Simulation summary

formula; space group; functional; volume [Å^3/atom]
NbP2Se8; P-4n2; r2SCAN+rVV10; 28